When tetragonal Cs2SnICl3 (I4mm) is calculated with r2SCAN+rVV10, the field gradient Vzz (Sn) is -3.78 ×10²¹ V/m², the field gradient's asymmetry (Sn) is 0.00, the field gradient Vzz (I) is 10.1 ×10²¹ V/m², the field gradient's asymmetry (I) is 0.00, the quadrupole coupling size (I) is 168 MHz and the highest NQR line (I) is 50.4 MHz.
When orthorhombic Y3Zn3Si2 (Cmcm) is calculated with DFT (r2SCAN), the mean interband ε2 from 800 to 2500 nm is 27.